DFT results

Compound  Space group  Theory  Remark  Result
Pd5AlSb  P4/mmm  r²SCAN  -  maximum ρλ over the transport axes 21.4 ×10⁻¹⁶ Ω m²
K2HfTe2Br  P-3m1  r²SCAN+rVV10, for the best-conducting or the mean polarisation  above a zero of ε1 at 1.24 eV that is too damped to count  lowest plasmon energy (best-conducting or mean polarization) 8.19 eV
C10H17NO5S  P-1  r²SCAN+rVV10  -  hole effective mass m_h* at 5° to the [1−10] axis 5.3 m₀; effective hole mass along a direction tilted 5° from the c axis 18 m₀
La2MgZr  P4/mmm  r²SCAN  -  EFG V_zz (La) -12.7 ×10²¹ V/m²; quadrupole asymmetry parameter for lanthanum 0.00; absolute value of eQV_zz/h at the lanthanum nucleus 63.5 MHz; max. NQR freq. (La) 13.6 MHz; EFG V_zz (Mg) -0.18 ×10²¹ V/m²; quadrupole asymmetry parameter for magnesium 0.00